Simulation summary

Compound & Symmetry & Method & Volume [Å³ per atom] \\
\hline
Ba2Bi2O5 & P21/c & r²SCAN & 19 \\
Ni2SiZn & P4/mmm & r²SCAN & 11 \\
Al5NiRu4 & P4/mmm & r2SCAN+rVV10 & 13 \\
ordered Mg0.75Cd0.25Se & P-43m & r2SCAN+rVV10 & 27 \\
CGe6Sn5 & P3m1 & PBEsol & 26 \\
ZrAg2In & F-43m & r²SCAN & 19 \\
Ga2MnRh3 & P-3m1 & r²SCAN & 14 \\
Rb2BaNb2O7 & Fmm2 & r²SCAN & 16 \\